{"formula": "Na2SnCl6", "sg": "R3", "xc": "DFT-r2SCAN", "formation energy [eV/atom]": -1.59}
{"formula": "NaCl-type strontium monosulfide", "case": "under uniaxial strain of +0.5% in the [001] direction", "xc": "DFT-PBEsol", "calculated smallest direct gap [eV]": 2.771, "lab value": "unstrained SrS (NaCl type, Fm-3m): smallest direct gap 4.83 eV (single crystal, 2 K, direct gap at X point)"}
{"formula": "tetragonal Zr4RuCu", "sg": "I422", "xc": "DFT-PBEsol", "net magnetic moment [μB/atom]": 0.00}
{"formula": "tetragonal ThTiSb", "sg": "I4/mmm", "xc": "r2SCAN+rVV10", "volume [Å³/atom]": 25.4}